* Ho2 Sc3 Se6 in C2/m: r²SCAN+rVV10 volume of the conventional unit cell (22 atoms) 504.7 Å³, volume per atom 22.94 Å³